First-principles data

* Ca$_{2}$AgGa$_{3}$Ge$_{4}$ (space group P$\bar{4}$m2): r2SCAN E above hull 130 meV atom⁻¹, E$_{coh}$ per atom 3.38 eV atom⁻¹, electronic density of states at the Fermi level N(E$_{F}$) 0.27 per eV per atom, unenhanced Sommerfeld coefficient γ 6.3 mJ/(mol K²), crystal density 5.50 g/cm3
* YCo$_{2}$GeAs (space group Fmm2): PBEsol+DMFT Sommerfeld coefficient γ 29.060 mJ/(mol K²)
* CaNiIr (space group Imma): r2SCAN E above hull 20 meV atom⁻¹, E$_{coh}$ per atom 5.02 eV atom⁻¹, electronic density of states at the Fermi level N(E$_{F}$) 0.65 per eV per atom, unenhanced Sommerfeld coefficient γ 4.59 mJ/(mol K²), crystal density 9.84 g/cm3, E$_{form}$ (SOC) -0.398 eV atom⁻¹
* BiO$_{2}$ (space group R3m): r2SCAN E above hull 124 meV atom⁻¹, E$_{coh}$ per atom 3.63 eV atom⁻¹, electronic density of states at the Fermi level N(E$_{F}$) 0.15 per eV per atom, unenhanced Sommerfeld coefficient γ 0.42 ×10⁻⁴ k_B/K per atom, crystal density 9.52 g/cm3, E$_{form}$ (SOC) -0.811 eV atom⁻¹